Simulation summary

r2SCAN meta-GGA run on intermetallic Ta₃W₂Mo, slab model of the (100) surface, film thickness ~8 Å, plane indexed on the ordered lattice finished: average DOS within approximately ±0.2 eV of the Fermi level = 0.866 states/eV per atom